crystal & symmetry & functional & remark & result \\
\hline
NbZrCN & R3m & DFT (r2SCAN) & - & volume of the conventional unit cell (hexagonal axes) 140.9 Å³; number of formula units Z 3 \\
Ga4Al3P7 & R3m & PET-OMat-S (machine-learned potential) & - & volume of the unit cell (hexagonal axes, 42 atoms) 876.5 Å³ \\
LaThBeSi3 & C222_1 & r²SCAN+rVV10 & - & unit-cell volume 480.5 Å³; number of formula units Z 4 \\
alpha-Bi2Pd & C2/m & DFT-PBE & - & volume of the conventional unit cell 312.9 Å³; number of atoms in the cell 12 \\
LiNi2Fe2ScO4(BO3)2 & Pbam & r²SCAN+U & - & volume of the conventional unit cell 349.9 Å³; number of formula units Z 2 \\
Ba4Hf2Zr2S11O & I4/mmm & SevenNet-0 (machine-learned potential) & - & unit-cell volume (Z = 2) 998.1 Å³ \\
Al2PAs & R-3m & GFN1-xTB (tight binding) & - & volume of the unit cell (hexagonal axes) 201.4 Å³; number of formula units Z 3; volume per atom 16.78 Å³ \\
C15 LaPt2 & Fd-3m & BEEF-vdW & - & conventional cell volume 496.1 Å³; number of formula units Z 8 \\
NbPd5Zn & P4/mmm & DFT (r2SCAN) & - & unit cell volume 109.5 Å³; number of atoms in the cell 7 \\
Al6GaP4As3 & R3m & DFT (r2SCAN) & - & volume of the conventional unit cell (hexagonal axes) 903.1 Å³; number of formula units Z 3 \\
bcc V & - & vdW-DF-cx & - & conventional cell volume 25.98 Å³; number of atoms in the cell 2; volume per atom 12.99 Å³ \\
CuSc2Te2F4 & C2/m & r²SCAN+rVV10 & - & cell volume (144 atoms) 2879 Å³ \\
AlPO4 & P6222 & DFT (r2SCAN) & - & conventional cell volume 256.1 Å³; number of atoms in the cell 18 \\
SiGe3 & R3m & PET-OMAD-S (machine-learned potential) & - & cell volume (hexagonal axes) 263.6 Å³; number of formula units Z 3 \\
simple cubic Ge & Pm-3m & PBE+rVV10L & - & unit cell volume 19.87 Å³; number of atoms in the cell 1 \\
In4GaAs4Sb & Imm2 & SevenNet-l3i5 (machine-learned potential) & - & volume of the conventional unit cell 594.9 Å³; number of formula units Z 2 \\
beta-Sn3N4 & P63/m & PET-OMat-S (machine-learned potential) & - & unit cell volume (Z = 2) 239.9 Å³; volume per atom 17.14 Å³ \\
BaPtSi3 & I4mm & DFT (r2SCAN) & - & cell volume 197.3 Å³; number of atoms in the cell 10 \\
CuAlBr2Cl2 & C2 & r²SCAN+rVV10 & - & volume of the unit cell 308.5 Å³; number of atoms in the cell 12 \\
Sb3SeCl7 & Cm & r²SCAN+rVV10 & - & cell volume 682.9 Å³; number of formula units Z 2; volume per atom 31.04 Å³ \\
Fe2Ge3 & P-4c2 & MACE-MPA-0 (machine-learned potential) & - & unit cell volume 271.9 Å³; number of formula units Z 4 \\
fluorite-type CoSi2 & - & LAK & - & unit-cell volume (12 atoms) 152.6 Å³; volume per atom 12.72 Å³ \\
W4PtGaS8 & F-43m & PET-OMat-S (machine-learned potential) & - & unit cell volume 1039 Å³; number of formula units Z 4; volume per atom 18.55 Å³ \\
NiHfTe4 & P2/m & r²SCAN+rVV10 & - & unit cell volume 156.9 Å³; number of atoms in the cell 6 \\
Sn2Cd3STe4 & C2/m & SevenNet-l3i5 (machine-learned potential) & - & unit cell volume 582.4 Å³; number of formula units Z 2; volume per atom 29.12 Å³ \\
NiPtBi3 & P2_1/m & r²SCAN+rVV10 & - & conventional cell volume 229.9 Å³; number of formula units Z 2; volume per atom 22.99 Å³ \\
Y2O2BrI & P4mm & HSE06+D3 & - & cell volume V (6 atoms) 134.6 Å³; volume per atom 22.44 Å³ \\
FeRuZn6 & Cmcm & DFT-PBEsol & not the ground state & unit cell volume 416.4 Å³; number of formula units Z 4 \\
TbFeO3 & R-3 & r²SCAN+U & - & volume of the conventional unit cell (hexagonal axes, 30 atoms) 369.9 Å³; volume per atom 12.33 Å³ \\
NaNpF4 & I4_1/amd & r²SCAN+U & - & unit cell volume 353.8 Å³; number of atoms in the cell 24 \\
Ge4SSeTe2 & Fmm2 & vdW-DF-cx & - & volume of the conventional unit cell 805.0 Å³; number of formula units Z 4 \\
Na4MoO5 & F-43m & DFT (r2SCAN) & - & unit cell volume 785.6 Å³; number of formula units Z 4 \\